According to LDA, Ti2S3Se [Pm] has an average DOS within approximately ±0.2 eV of the Fermi level of 0.225 states/eV per atom.

According to OFR2, GaAuTiSc [P4mm] (lattice parameters set to ScTiIrGa values) has an average DOS within approximately ±0.2 eV of the Fermi level of 0.864 states/eV per atom and an average Fermi velocity of 2.971 10⁵ m/s.

At the WC level, CsCl-type AlRu shows an average DOS within approximately ±0.2 eV of the Fermi level of 0.787 states/eV per atom and an average Fermi velocity of 5.610 10⁵ m/s.

According to TM, CuAl [P6/mmm] (+2.4% strain along [1-100], no Poisson relaxation) has an average DOS within approximately ±0.2 eV of the Fermi level of 0.310 states/eV per atom and a uniaxial stress (tension positive) of 4.751 GPa.

According to r²SCAN+D3(BJ), Sn2Cu3S2 [R-3m] (lattice parameters set to Pd3Sn2S2 values) (remark: doubtful) has an average DOS within approximately ±0.2 eV of the Fermi level of 0.455 states/eV per atom.

According to PBEsol, Pd2CeCaAs2 [P-3m1] (remark: doubtful: the average over energy may be far from the value at the Fermi level itself, and can even change the other way) has an average DOS within approximately ±0.2 eV of the Fermi level of 2.204 states/eV per atom.

According to rev-vdW-DF2, Ta2BSe2 [R-3m] has an average DOS within approximately ±0.2 eV of the Fermi level of 0.358 states/eV per atom.

At the vdW-DF-C09 level, LaIrPdSb2 [P4/nmm] (-4.5% uniaxial strain along [001]) shows an average DOS within approximately ±0.2 eV of the Fermi level of 0.447 states/eV per atom.